Li2CoGeS4 (Pc) by DFT-r2SCAN -> total magnetic moment per formula unit 0.00 μB
Co4NiCu2 (R3m) by DFT-PBEsol (remark: another spin order may be lower) -> total magnetic moment per formula unit 7.00 μB
Zr2As (P6_3/mmc) by DFT-r2SCAN -> total magnetic moment per formula unit 0.4 μB
molybdenum oxide tetrafluoride (I4) by r2SCAN+rVV10 -> total magnetic moment per formula unit 0.00 μB
MgBeIn2Te5 (P1) by DFT-r2SCAN -> total magnetic moment per formula unit 0.00 μB
Ti4Mn3Fe3Ni2 (P-6m2) by DFT-r2SCAN -> total magnetic moment per formula unit 12.4 μB
Fe2MnGa (Fm-3m) by vdW-DF2 (remark: in its own antiferromagnetic order) -> total magnetic moment per formula unit 0.00 μB
Li7W5O16 (P1) by r2SCAN+U+rVV10 -> total magnetic moment per formula unit 0.00 μB
cadmium telluromolybdate (P-42_1m) by DFT-r2SCAN -> total magnetic moment per formula unit 0.00 μB
Zr4FeCu3 (P4/mmm) by HSE03 -> total magnetic moment per formula unit 2.10 μB
Sr2CoZn2F10 (C2/m) by PBE+U -> total magnetic moment per formula unit 0.00 μB
AcSnGe (Cmcm) by DFT-r2SCAN -> total magnetic moment per formula unit 0.00 μB
B3AsSe2 (P6_3mc) by r2SCAN+rVV10 -> total magnetic moment per formula unit 0.00 μB
Si2O(BO3)2 (C2) by DFT-r2SCAN -> total magnetic moment per formula unit 0.00 μB
GeSiS3 (P-1) by r2SCAN+rVV10 -> total magnetic moment per formula unit 0.00 μB
TiMo4Fe3 (R-3m) by DFT-r2SCAN -> total magnetic moment per formula unit 5.5 μB
HfCo4Sn (F-43m) by DFT-r2SCAN -> total magnetic moment per formula unit 6.02 μB
KBa11Ru4H24O3F (Pm) by DFT-r2SCAN -> total magnetic moment per formula unit 0.00 μB
MoPoO4(TeO3) (P3m1) by r2SCAN+D4 -> total magnetic moment per formula unit 0.00 μB
Bi2VTe5 (P-3m1) by r2SCAN+rVV10 (remark: the magnetic order is undecided) -> total magnetic moment per formula unit 3.00 μB
NiMnIn2O6 (P2_1/c) by r2SCAN+U -> total magnetic moment per formula unit 5.0 μB
Zn4VN4 (P-43m) by TPSS (remark: another spin order may be lower) -> total magnetic moment per formula unit 0.97 μB
C15 NbCr2 (Fd-3m) by RPBE -> total magnetic moment per formula unit 0.00 μB
EuPt6B4 (P-3m1) by PBE+U (remark: another spin order may be lower) -> total magnetic moment per formula unit 6.92 μB
AlBO3 (C2/c) by DFT-PBE -> total magnetic moment per formula unit 0.00 μB
La7AcZr6N14 (R-3) by DFT-r2SCAN -> total magnetic moment per formula unit 0.00 μB
Rb2Sr(O2)2He (I-42d) by DFT-r2SCAN -> total magnetic moment per formula unit 0.00 μB
GdNi2P2 (I4/mmm) by EV93 (remark: other calculations of this phase find no net moment) -> total magnetic moment per formula unit 6.92 μB
beta-LiUO2(AsO4) (P-1) by DFT-r2SCAN -> total magnetic moment per formula unit 0.00 μB
LaGeP2 (C2/m) by r2SCAN+rVV10 -> total magnetic moment per formula unit 0.00 μB
NiMo17S36 (Amm2) by HSE06+D3 (remark: the magnetic order is undecided) -> total magnetic moment per formula unit 4.00 μB
Li5Mg3N4 (P-43m) by DFT-r2SCAN -> total magnetic moment per formula unit 1.00 μB